* CoRbFr2F6 (space group Immm): HSE sizes of the largest moments within atomic spheres (Co) 3.22 μB, sizes of the largest moments within atomic spheres (F) 0.10 μB
* C6H9ClCuN2O4 (space group P-1): HSE sizes of the largest moments within atomic spheres (Cu) 0.73 μB
* CsTl2WBr8 (space group P2/m): HSE sizes of the largest moments within atomic spheres (W) 0.85 μB
* ZrCu2AgCl8 (space group P-1): HSE sizes of the largest moments within atomic spheres (Cu) 0.35 μB
* K3NaF6 (space group C2/c): HSE sizes of the largest moments within atomic spheres (F) 0.49 μB
* NH4MnF3 (space group Pnma): HSE sizes of the largest moments within atomic spheres (Mn) 4.27 μB
* La2CoMnO6 (space group P21/c): HSE sizes of the largest moments within atomic spheres (Mn) 2.75 μB, sizes of the largest moments within atomic spheres (Co) 2.56 μB
* chromium vanadate (space group C2/m): HSE sizes of the largest moments within atomic spheres (Cr) 2.37 μB, sizes of the largest moments within atomic spheres (V) 0.14 μB; vs experiment: CrVO4 (CrVO4 type, Cmcm): ordered moment = 2.1 μB (for Cr, neutron diffraction)
* Mn2SnP3O12 (space group R-3c): HSE sizes of the largest moments within atomic spheres (Mn) 3.77 μB
* Ba4Mn3O10B (space group Amm2): HSE sizes of the largest moments within atomic spheres (Mn) 3.33 μB
* IrFeSrO5 (space group P-1): HSE sizes of the largest moments within atomic spheres (Fe) 3.73 μB, sizes of the largest moments within atomic spheres (Ir) 0.87 μB, sizes of the largest moments within atomic spheres (O) 0.20 μB
* Co2C (space group Pnnm): HSE sizes of the largest moments within atomic spheres (Co) 1.07 μB
* UNaSiO5 (space group C2/c): HSE sizes of the largest moments within atomic spheres (U) 0.87 μB
* C28H24Cu2N6O12 (space group P-1): HSE sizes of the largest moments within atomic spheres (Cu) 0.75 μB
* TiNi4GeO8 (space group F-43m): HSE sizes of the largest moments within atomic spheres (Ni) 1.71 μB
* Fe4O5F3 (space group Pc): HSE sizes of the largest moments within atomic spheres (Fe) 3.97 μB, sizes of the largest moments within atomic spheres (O) 0.11 μB